Calculated properties

formula  space group  functional  result
Ca-Pd-Pt-Al compound CaPdPtAl5  Imm2  r²SCAN  unscreened plasma frequency 5.06 eV; Fermi velocity v_F (rms) 8.05 ×10⁵ m/s; ρ_0λ product 16.3 ×10⁻¹⁶ Ω m²; minimum unscreened plasma frequency 4.76 eV; largest principal plasma frequency 5.58 eV; electrical resistivity times electron mean free path (ρ·λ) for transport along the best axis 13.6 ×10⁻¹⁶ Ω m²
Sr2Ru2CP2  C2/m  r²SCAN  unscreened plasma frequency 3.31 eV; Fermi velocity v_F (rms) 3.81 ×10⁵ m/s; ρ_0λ product 19.6 ×10⁻¹⁶ Ω m²; minimum unscreened plasma frequency 1.95 eV; largest principal plasma frequency 4.50 eV; electrical resistivity times electron mean free path (ρ·λ) for transport along the best axis 12.3 ×10⁻¹⁶ Ω m²
Sc4Co3Au  P4/mmm  r²SCAN  unscreened plasma frequency 4.42 eV; Fermi velocity v_F (rms) 5.65 ×10⁵ m/s; ρ_0λ product 15.7 ×10⁻¹⁶ Ω m²; minimum unscreened plasma frequency 4.40 eV; largest principal plasma frequency 4.47 eV; electrical resistivity times electron mean free path (ρ·λ) for transport along the best axis 15.1 ×10⁻¹⁶ Ω m²
Ru-Ga compound Ru2Ga  I4/mmm  r²SCAN  unscreened plasma frequency 4.80 eV; Fermi velocity v_F (rms) 4.35 ×10⁵ m/s; ρ_0λ product 10.1 ×10⁻¹⁶ Ω m²; minimum unscreened plasma frequency 4.19 eV; largest principal plasma frequency 5.07 eV; electrical resistivity times electron mean free path (ρ·λ) for transport along the best axis 8.99 ×10⁻¹⁶ Ω m²
Mg-Pt-Ag compound Mg4PtAg2  R-3m  r²SCAN  unscreened plasma frequency 5.73 eV; Fermi velocity v_F (rms) 8.38 ×10⁵ m/s; ρ_0λ product 13.5 ×10⁻¹⁶ Ω m²; minimum unscreened plasma frequency 4.88 eV; largest principal plasma frequency 6.11 eV; electrical resistivity times electron mean free path (ρ·λ) for transport along the best axis 12.3 ×10⁻¹⁶ Ω m²
La2Fe2O7 (lanthanum iron oxide)  Fd-3m  r²SCAN+U  unscreened plasma frequency 2.16 eV; Fermi velocity v_F (rms) 3.71 ×10⁵ m/s; ρ_0λ product 41.3 ×10⁻¹⁶ Ω m²; spin polarisation of the current 100 %
Ca3La3Ge4  Amm2  r²SCAN  unscreened plasma frequency 1.58 eV; Fermi velocity v_F (rms) 2.67 ×10⁵ m/s; ρ_0λ product 54.0 ×10⁻¹⁶ Ω m²; minimum unscreened plasma frequency 0.94 eV; largest principal plasma frequency 1.98 eV; electrical resistivity times electron mean free path (ρ·λ) for transport along the best axis 36.5 ×10⁻¹⁶ Ω m²
Hf2N (hafnium nitride)  P-3m1  r²SCAN  unscreened plasma frequency 4.23 eV; Fermi velocity v_F (rms) 3.90 ×10⁵ m/s; ρ_0λ product 11.8 ×10⁻¹⁶ Ω m²; minimum unscreened plasma frequency 4.09 eV; largest principal plasma frequency 4.51 eV; electrical resistivity times electron mean free path (ρ·λ) for transport along the best axis 10.9 ×10⁻¹⁶ Ω m²
Ir-Pd-Zn compound Ir2PdZn8  Cmmm  r²SCAN  unscreened plasma frequency 4.80 eV; Fermi velocity v_F (rms) 5.80 ×10⁵ m/s; ρ_0λ product 13.3 ×10⁻¹⁶ Ω m²; minimum unscreened plasma frequency 4.23 eV; largest principal plasma frequency 5.75 eV; electrical resistivity times electron mean free path (ρ·λ) for transport along the best axis 9.00 ×10⁻¹⁶ Ω m²
Hf3MoB4  Pm  r²SCAN  unscreened plasma frequency 3.64 eV; Fermi velocity v_F (rms) 4.22 ×10⁵ m/s; ρ_0λ product 17.4 ×10⁻¹⁶ Ω m²; minimum unscreened plasma frequency 2.59 eV; largest principal plasma frequency 5.04 eV; electrical resistivity times electron mean free path (ρ·λ) for transport along the best axis 9.43 ×10⁻¹⁶ Ω m²
BaCuGe2 (barium copper germanide)  R-3m  r²SCAN  unscreened plasma frequency 4.14 eV; Fermi velocity v_F (rms) 7.12 ×10⁵ m/s; ρ_0λ product 21.1 ×10⁻¹⁶ Ω m²; minimum unscreened plasma frequency 3.40 eV; largest principal plasma frequency 4.46 eV; electrical resistivity times electron mean free path (ρ·λ) for transport along the best axis 18.9 ×10⁻¹⁶ Ω m²
Fe4Rh5Cu  P4/mmm  r²SCAN  unscreened plasma frequency 4.98 eV; Fermi velocity v_F (rms) 5.81 ×10⁵ m/s; ρ_0λ product 15.5 ×10⁻¹⁶ Ω m²; minimum unscreened plasma frequency 4.58 eV; largest principal plasma frequency 5.17 eV; electrical resistivity times electron mean free path (ρ·λ) for transport along the best axis 13.1 ×10⁻¹⁶ Ω m²
La2MgAlO6 (lanthanum magnesium aluminum oxide)  R-3  r²SCAN  unscreened plasma frequency 1.67 eV; Fermi velocity v_F (rms) 1.82 ×10⁵ m/s; ρ_0λ product 34.6 ×10⁻¹⁶ Ω m²; minimum unscreened plasma frequency 1.33 eV; largest principal plasma frequency 2.19 eV; electrical resistivity times electron mean free path (ρ·λ) for transport along the best axis 21.1 ×10⁻¹⁶ Ω m²
Sc-Ni-Cu compound Sc6NiCu5  Cmmm  r²SCAN  unscreened plasma frequency 4.65 eV; Fermi velocity v_F (rms) 4.76 ×10⁵ m/s; ρ_0λ product 11.4 ×10⁻¹⁶ Ω m²; minimum unscreened plasma frequency 4.33 eV; largest principal plasma frequency 5.10 eV; electrical resistivity times electron mean free path (ρ·λ) for transport along the best axis 9.89 ×10⁻¹⁶ Ω m²
Y2PdPt4Si3 (yttrium palladium platinum silicide)  P-4m2  r²SCAN  unscreened plasma frequency 4.35 eV; Fermi velocity v_F (rms) 5.09 ×10⁵ m/s; ρ_0λ product 13.8 ×10⁻¹⁶ Ω m²; minimum unscreened plasma frequency 2.63 eV; largest principal plasma frequency 5.00 eV; electrical resistivity times electron mean free path (ρ·λ) for transport along the best axis 10.3 ×10⁻¹⁶ Ω m²
Nb-Mo-Mn compound Nb4MoMn5  P4/mmm  r²SCAN  unscreened plasma frequency 3.97 eV; Fermi velocity v_F (rms) 3.96 ×10⁵ m/s; ρ_0λ product 13.8 ×10⁻¹⁶ Ω m²; minimum unscreened plasma frequency 2.95 eV; largest principal plasma frequency 4.39 eV; electrical resistivity times electron mean free path (ρ·λ) for transport along the best axis 11.5 ×10⁻¹⁶ Ω m²
Zr-V-Mn compound Zr2VMn3  R-3m  r²SCAN  unscreened plasma frequency 2.41 eV; Fermi velocity v_F (rms) 2.76 ×10⁵ m/s; ρ_0λ product 27.6 ×10⁻¹⁶ Ω m²; minimum unscreened plasma frequency 2.07 eV; largest principal plasma frequency 2.56 eV; electrical resistivity times electron mean free path (ρ·λ) for transport along the best axis 26.3 ×10⁻¹⁶ Ω m²
ZrPdP (zirconium palladium phosphide)  Pnma  r²SCAN  unscreened plasma frequency 2.58 eV; Fermi velocity v_F (rms) 3.03 ×10⁵ m/s; ρ_0λ product 23.5 ×10⁻¹⁶ Ω m²; minimum unscreened plasma frequency 2.22 eV; largest principal plasma frequency 2.86 eV; electrical resistivity times electron mean free path (ρ·λ) for transport along the best axis 18.6 ×10⁻¹⁶ Ω m²
Ti-Ga-Al compound Ti3Ga2Al  Cmmm  r²SCAN  unscreened plasma frequency 4.86 eV; Fermi velocity v_F (rms) 4.74 ×10⁵ m/s; ρ_0λ product 10.2 ×10⁻¹⁶ Ω m²; minimum unscreened plasma frequency 4.35 eV; largest principal plasma frequency 5.14 eV; electrical resistivity times electron mean free path (ρ·λ) for transport along the best axis 9.37 ×10⁻¹⁶ Ω m²
Y-Zn-Al compound Y2ZnAl2  C2/m  r²SCAN  unscreened plasma frequency 2.64 eV; Fermi velocity v_F (rms) 3.76 ×10⁵ m/s; ρ_0λ product 28.7 ×10⁻¹⁶ Ω m²; minimum unscreened plasma frequency 2.46 eV; largest principal plasma frequency 2.76 eV; electrical resistivity times electron mean free path (ρ·λ) for transport along the best axis 26.8 ×10⁻¹⁶ Ω m²
Zr2Co15Ni2  R-3m  r²SCAN  unscreened plasma frequency 3.36 eV; Fermi velocity v_F (rms) 2.56 ×10⁵ m/s; ρ_0λ product 15.7 ×10⁻¹⁶ Ω m²; minimum unscreened plasma frequency 3.24 eV; largest principal plasma frequency 3.60 eV; electrical resistivity times electron mean free path (ρ·λ) for transport along the best axis 13.0 ×10⁻¹⁶ Ω m²
La-Au-Zn compound La5AuZn4  P4/mmm  r²SCAN  unscreened plasma frequency 3.93 eV; Fermi velocity v_F (rms) 4.19 ×10⁵ m/s; ρ_0λ product 16.2 ×10⁻¹⁶ Ω m²; minimum unscreened plasma frequency 3.30 eV; largest principal plasma frequency 4.21 eV; electrical resistivity times electron mean free path (ρ·λ) for transport along the best axis 14.4 ×10⁻¹⁶ Ω m²
Sr-Pt-Au compound Sr2PtAu  P4/mmm  r²SCAN  unscreened plasma frequency 4.97 eV; Fermi velocity v_F (rms) 7.32 ×10⁵ m/s; ρ_0λ product 15.9 ×10⁻¹⁶ Ω m²; minimum unscreened plasma frequency 4.88 eV; largest principal plasma frequency 5.02 eV; electrical resistivity times electron mean free path (ρ·λ) for transport along the best axis 15.3 ×10⁻¹⁶ Ω m²
Y2AgAu2  P4/mbm  r²SCAN  unscreened plasma frequency 4.24 eV; Fermi velocity v_F (rms) 4.88 ×10⁵ m/s; ρ_0λ product 14.9 ×10⁻¹⁶ Ω m²; minimum unscreened plasma frequency 4.23 eV; largest principal plasma frequency 4.25 eV; electrical resistivity times electron mean free path (ρ·λ) for transport along the best axis 14.7 ×10⁻¹⁶ Ω m²